When Bi12SiO20(100) [I23] on a B(01-12) [R-3m] substrate, lattice match 2 is calculated with r2SCAN+rVV10 with HSE06 band edges, the barrier height for holes going from Bi12SiO20 to B is -2.40 eV and the barrier height for electrons going from B to Bi12SiO20 is -1.08 eV.

When Sr3ScTa2O9 (P-3m1) is calculated with r²SCAN, the intraband plasma frequency is 3.03 eV, the square root of the mean-square Fermi velocity is 4.80 ×10⁵ m/s, the ρλ is 25.9 ×10⁻¹⁶ Ω m², the smallest principal plasma frequency is 2.94 eV, the largest intraband plasma frequency is 3.07 eV and the ρ × λ (best axis) is 25.6 ×10⁻¹⁶ Ω m².

We ran r2SCAN with HSE06 band edges on a Si antisite on the Zn site in Zn2Si2SbAs3 (C2) (remark: further charges may be stable) and found that its ZPL for capture of a valence-band hole (initial charge state +1) is 0.76 eV, its lattice reorganization energy λ (h⁺ capture, initial q = +1) is 0.28 eV, its mean energy of the phonons coupled to hole capture by a centre of charge +1 is 25 meV, its lower bound on the electron–phonon coupling strength (Huang–Rhys S) for hole capture at defect charge +1 is 11.1, its classical barrier for nonradiative hole capture in charge state +1 is 0.21 eV and its free-to-bound emission peak (radiative hole capture, initial q = +1) is 0.48 eV.

When non-crystalline Si-Te-O (cation ratio Si:Te = 30:70) is calculated with r²SCAN (remark: a learned potential made the glass), the static relative permittivity εr is 17.545.

We ran r²SCAN on ABW-type CsAlSiO4 and found that its Froehlich coupling parameter of the electron polaron is 3.49, its polaron binding energy for electrons is 145 meV, its electron polaron mass is 0.93 m0 and its mean longitudinal optical phonon energy is 39 meV.

When SrLa2Cu (P4mm) (on the lattice of SrLa2Ag) is calculated with PBEsol+D3(BJ), the calculated bandgap is 0.00 eV.

When L10 FePd is calculated with r²SCAN, the ρ is 9.84 g/cm³, the E_hull (compound itself excluded from the hull) is 8 meV per atom, the cohesive energy per atom is 4.50 eV/atom and the DOS(EF) is 0.61 per eV per atom.

We ran r²SCAN on Y4Ag3In2 (C2/m) and found that its rigidity modulus is 24.5 GPa, its modulus of elasticity is 65.1 GPa, its negative ratio of transverse to axial strain is 0.33, its ρ is 6.88 g/cm³, its bulk modulus B is 63.4 GPa and its elastic anisotropy (universal index) is 0.69.